crystal; space group; theory; remark; enthalpy of formation [eV per atom]; measured
Al1 K2 Li1 P2; Ibam; r²SCAN; -; -0.79; -
Co3 Ga1 Mn2; P6₃/mmc; r²SCAN; -; -0.18; -
perovskite NdScO₃; -; rVV10; -; -3.71; -
Li3 S6 Sc1 Y2; C2/m; r²SCAN; -; -2.08; -
B1 N1 Zr2; Cmcm; r²SCAN+SOC; doubtful: it includes the strain energy of another functional's geometry; -1.38; -
As1 Cl1 S5; P1; r²SCAN+rVV10; -; -0.18; -
Ba1 Br6 Ce1 Li1; P3̄1c; r²SCAN+U; -; -2.19; -
MgRu2O5; Cm; r²SCAN; -; -1.43; -
Au1 V1; P2₁/m; TM; -; 0.00; -
Hg1 Na2 O6 Pu1; Pnnm; r²SCAN; -; -1.70; -
In1 La1 O3; R3̄c; PBEsol; -; -2.53; -
Ge1 In2 Si1 Sr1; P3m1; r²SCAN; -; -0.33; -
Ga1 Mg1 Pt1 Rh1; F4̄3m; r²SCAN; -; -0.77; -
Ag1 Au1 Bi2 In2; F222; r²SCAN+SOC; -; 0.04; -
KNa2Au3As2; R-3m; SG4; -; -0.36; -
Be4 Cd1 S1 Se4; Imm2; vdW-DF2; -; -0.83; -
Mg3 N1 P1; Pnma; r²SCAN; -; -0.89; -
Au1 In1 Ni2; Fm3̄m; r²SCAN; -; -0.08; -
C1 O3 Tl2; C2/m; r²SCAN+rVV10; -; -1.24; formation enthalpy = -699 kJ/mol (monoclinic, 298 K)
Nb4 Pt1 Ru5; C2/m; BEEF-vdW; -; -0.31; -
BaSrGaGe; Amm2; r²SCAN; -; -0.62; -
B1 Mn2 Pd6; P4/mmm; r²SCAN; -; -0.39; -
Mg3 Rh1 Ru2 Sn3; P6̄2m; r²SCAN; -; -0.22; -
Cs1 H4 Mg1 Rb1; Cmcm; PBEsol; -; -0.27; -